DFT results

Compound & Symmetry & Method & Result \\
\hline
IrOF$_2$ & Pca2$_1$ & HSE & largest magnitude of the magnetisation integrated over one Ir-centred atomic sphere 0.44 Bohr magnetons; largest magnitude of the magnetisation integrated over one O-centred atomic sphere 0.21 Bohr magnetons \\
Pb$_2$MnV$_2$O$_8$(OH) & P2$_1$/m & HSE & largest magnitude of the magnetisation integrated over one Mn-centred atomic sphere 3.32 Bohr magnetons \\
AlIrO$_4$ & I4$_1$md & HSE & largest magnitude of the magnetisation integrated over one Ir-centred atomic sphere 0.74 Bohr magnetons; largest magnitude of the magnetisation integrated over one O-centred atomic sphere 0.12 Bohr magnetons \\
monoclinic KFe(SO$_4$)F & - & HSE & largest magnitude of the magnetisation integrated over one Fe-centred atomic sphere 3.48 Bohr magnetons \\
Mg$_6$NiFeO$_8$ & Pmmm & HSE & largest magnitude of the magnetisation integrated over one Fe-centred atomic sphere 3.41 Bohr magnetons; largest magnitude of the magnetisation integrated over one Ni-centred atomic sphere 1.66 Bohr magnetons \\